Task: estimate the PET-OMAD-S (machine-learned potential) result for HfZr (P-6m2).
Answer: unit cell volume 44.14 Å³ and number of formula units Z 1

Task: estimate the PBEsol result for Sr2InTaO6 (P4/mmm).
Answer: unit cell volume 136.9 Å³, number of formula units Z 1 and volume per atom 13.69 Å³

Task: estimate the vdW-DF3-opt2 result for indium selenide bromide (InSeBr) (P3m1).
Answer: volume of the conventional unit cell (Z = 1) 84.62 Å³ and volume per atom 28.21 Å³

Task: estimate the LAK result for Ru4Al3Ge (Pmmm).
Answer: unit cell volume 109.6 Å³ and number of atoms in the cell 8

Q: What does r2SCAN give for HfNiRhGa (F-43m)?
A: The unit cell volume is 234.4 Å³ and the number of atoms in the cell is 16.

Q: What does r²SCAN+rVV10 give for GeSb4STe6 (P-3m1)?
A: The unit cell volume (Z = 1) is 365.6 Å³.

Q: What does r2SCAN give for ThTeS (Pnma)?
A: The unit cell volume (Z = 4) is 319.7 Å³.

Q: What does LDA give for CaGa2 (R-3m)?
A: The unit cell volume (hexagonal axes, 18 atoms) is 414.1 Å³.

Q: What does PBEsol give for Sc2ZrMg (Pmm2)?
A: The volume of the conventional unit cell (4 atoms) is 90.73 Å³.

Q: What does MACE-MPA-0 (machine-learned potential) give for NaCl-type barium selenide?
A: The unit cell volume is 296.6 Å³ and the number of formula units Z is 4.

Task: estimate the r2SCAN result for HfZr3N2 (Amm2).
Answer: cell volume V 191.3 Å³, number of formula units Z 2 and volume per atom 15.94 Å³

Task: estimate the HSE06+D3 result for LuAlTeS2 (R-3m).
Answer: cell volume V (hexagonal axes) 765.3 Å³, number of formula units Z 6 and volume per atom 25.51 Å³

Q: What does AM05 give for WTiSi2 (P4mm)?
A: The unit cell volume is 56.20 Å³ and the number of atoms in the cell is 4.

Q: What does r2SCAN give for MgHg4Te5 (I-4)?
A: The unit-cell volume is 701.0 Å³ and the number of formula units Z is 2.

Task: estimate the MACE-MPA-0 (machine-learned potential) result for BaSrCa2I8 (Immm).
Answer: conventional cell volume 1175 Å³ and number of formula units Z 2

Task: estimate the PBEsol result for Sc3HfZn4 (P4/mmm).
Answer: cell volume (8 atoms) 142.2 Å³